First-principles data

| crystal | symmetry | method | conventional cell volume [Å³] | number of formula units Z |
|---|---|---|---|---|
| SrMgZn2Ge2 | P-3m1 | PET-OMat-S (machine-learned potential) | 127.3 | 1 |